{"formula": "tungsten monoboride (WB)", "sg": "Pnma", "observed": "WB (tetragonal, I41/amd): standard entropy 33.1 J/(mol K) (298 K)", "xc": "PBEsol, harmonic", "edge ratio ν_high/ν_low of the lowest-frequency vibrational band gap calculated with PBEsol (1 if no gap opens)": 2.28, "zero-point vibrational energy calculated with PBEsol [meV/atom]": 67.4, "vibrational entropy at 298 K (PBEsol) [J/(mol K)]": 42.4}
{"formula": "monoclinic lanthanum tantalate (LaTaO4)", "xc": "PBEsol, harmonic", "edge ratio ν_high/ν_low of the lowest-frequency vibrational band gap calculated with PBEsol (1 if no gap opens)": 1, "zero-point vibrational energy calculated with PBEsol [meV/atom]": 61.2, "vibrational entropy at 298 K (PBEsol) [J/(mol K)]": 132.0}